Computed values

crystal, symmetry, case, theory, remark, result
ScHgIO6, P-31c, -, r2SCAN+rVV10, -, K0 117 GPa
Ru2La5Te2, Cmce, -, r2SCAN+rVV10, -, calculated energy gap including spin-orbit interaction 0.00 eV
glassy Al13.1Hf12.8Si9.6O64.5, -, -, r2SCAN, a learned potential made the glass, zero-frequency dielectric constant 10.3
CoRuSc4, I422, -, PET-OMat-S (machine-learned potential), -, K0 86 GPa
P42/mnm RuIn3(101) on Ama2 Sr2SnS4(010), -, -, r2SCAN+rVV10 with HSE06 band edges, -, barrier height for holes going from RuIn3 to Sr2SnS4 2.46 eV; barrier height for electrons going from Sr2SnS4 to RuIn3 -0.566 eV
PbSr3Br6Cl2, C2/m, -, r2SCAN+rVV10, -, hole effective mass at 4 degrees from the crystallographic a direction 1.0 mₑ; hole effective mass along [010] 3.7 mₑ; mh at 4° to the (001) plane normal 7.9 mₑ
K2U2NpS6, C2/m, -, r2SCAN+rVV10, -, D(EF) 0.15 per eV per atom
La4Lu2O9, P-3m1, -, PBEsol, -, "elastic stiffness constant C13 93.14 GPa; elastic stiffness constant C33 149.9 GPa; elastic stiffness constant C44 69.31 GPa; ν_VRH 0.385; speed of sound (longitudinal, polycrystalline) 4.757 km/s; transverse elastic wave velocity in the polycrystal 2.054 km/s"
wurtz-stannite GaCd2AgS4, -, 300 K, r2SCAN, -, median heat-carrier MFP 65 nm; median group velocity of heat-carrying phonons 1.8 km/s; median heat-carrier lifetime 29 ps
WTi, R3, "Sc on the Ti site (12-fold site), 1 out of 16", r2SCAN, -, N(E) within ~0.4 eV of EF 0.938 states/eV per atom
La2GeI2, R-3m, "interstitial H, under the most favorable growth conditions for the defect", r2SCAN+rVV10 with HSE06 band edges, further charges may be stable, midgap formation energy 0.38 eV
BTe, R-3m, conduction electrons, HSE06 + spin-orbit coupling, -, maximum power factor per unit relaxation time (PF/τ) at 300 K 45 ×10¹⁰ W/(m K² s); maximum power factor per unit relaxation time (PF/τ) at 600 K 98 ×10¹⁰ W/(m K² s); maximum power factor per unit relaxation time (PF/τ) at 900 K 150 ×10¹⁰ W/(m K² s)
Cu2Pd3Ni, P4/mmm, "j: 0.1, double counting: fixed, bands: pbesol, kelvin: 600", "PBEsol+DMFT at 600 K with J = 0.1 eV and a fixed double counting, paramagnetic", -, paramagnetic DMFT band gap 0.0 eV; largest PM-state long-lived site magnetic moment along one axis calculated with DMFT 0.85 μ_B; max. local √⟨m_z²⟩ (DMFT) 1.04 μ_B
Ag2NaCl3, I4/mmm, -, LDA, -, cell volume per atom 20 Å³/atom
Y3IrS2, I4/mmm, -, r2SCAN, -, elastic constant C11 138 GPa; elastic constant C12 83.7 GPa; elastic constant C13 52.1 GPa; elastic constant C33 155 GPa; elastic constant C44 42.5 GPa; elastic constant C66 74.6 GPa
PtDySb, F-43m, -, r2SCAN, -, averaged LO-phonon energy ELO 17 meV
Sc5Si3 deposited on 6H-SiC(000-1), -, -, r2SCAN, -, energy per unit interface area 1.35 J/m2
Pt4YSr, F-43m, -, r2SCAN, -, cell volume per atom 19 Å³/atom
Li3VO4·8H2O, P1, -, r2SCAN and r2SCAN+rVV10, signs depend on the cell's orientation, r32 -1.98 pm/V; r43 -1.82 pm/V; r11 -1.78 pm/V; r22 1.69 pm/V; r62 1.58 pm/V; r21 1.37 pm/V
PdRh2NiSc4, R-3m, -, r2SCAN, -, Drude plasma energy ħΩ_p 5.50 eV; root mean square (RMS) electron velocity on the Fermi surface 5.80 ×10⁵ m/s; λ × ρ0 9.84 ×10⁻¹⁶ Ω m²
CuCaBaF6 (010) surface, Imma, "outermost layer half a layer of F, subsurface Cu, from the bulk band edges", r2SCAN, -, surface electron affinity (EA) 4.7 eV
CdYbLi, P-6m2, "under uniaxial strain of -4.5% in the [11-20] direction, other dimensions fixed", rMS-RPBEl, -, N(E) within ~0.2 eV of EF 0.669 states/eV per atom
Cr(110) on a Co2Si-type Ni2Si(210) substrate, -, -, r2SCAN+rVV10, -, work of interfacial separation per unit area 4.32 J/m2; work of adhesion (lesser of the work of separation and twice the metal surface energy) 4.32 J/m2; Young's contact angle 68 degrees; equilibrium interfacial distance d0 1.94 Å
AgPt3, R-3m, -, r2SCAN, -, R(450 nm) 63 %; R(550 nm) 68 %; R(633 nm) 72 %; R(650 nm) 72 %
IrLaF7, P21/c, -, r2SCAN, -, "La rms displacement from equilibrium along a, ⟨u_a²⟩^(1/2), at 298 K 0.081 Å; u_rms(La) along b at 298 K 0.088 Å; rms vibrational amplitude of lanthanum in the c direction at 298 K 0.085 Å; Ir rms displacement from equilibrium along a, ⟨u_a²⟩^(1/2), at 298 K 0.086 Å; u_rms(Ir) along b at 298 K 0.087 Å; rms vibrational amplitude of iridium in the c direction at 298 K 0.079 Å"
Cd2GeP4, Pnma, 600 K, r2SCAN, -, ω at 50% κph accumulation (100 nm grains) 45 cm-1; ω at 90% κph accumulation (100 nm grains) 148 cm-1
Mg2GeSiN4, Pmn21, "Al on Si's site, in the growth that favours it most", r2SCAN with HSE06 band edges, further charges may be stable, "formation energy (charge 0, Fermi level at VBM) 1.42 eV; formation energy (charge -1, Fermi level at VBM) 2.44 eV"
C13H9FO3, P-1, -, r2SCAN+rVV10, -, energy offset between the first and second valence bands 0.06 eV
Hf3Mn2Fe, P4/mmm, -, r2SCAN + spin-orbit coupling, -, MAE density 4.61 MJ/m³; MAE 0.96 meV per magnetic atom
lithium iron phosphate hydroxide, P-1, -, r2SCAN+U, -, Bader partial charge averaged over Li sites 0.91 e; Bader partial charge averaged over Fe sites 2.04 e; Bader partial charge averaged over H sites 0.61 e; Bader partial charge averaged over P sites 3.88 e; Bader partial charge averaged over O sites -1.49 e
IrMgP, P21/c, -, r2SCAN, -, elastic constant C46 7.9 GPa
ordered BiGa0.5Al0.5O3, P21/c, -, r2SCAN shifted to the HSE06 gap, -, refractive index nb at 589 nm 2.47; index of refraction at 589 nm for light polarized 6° from the c-axis 2.51; refractive index nearly perpendicular to (100) at a wavelength of 589 nm 2.51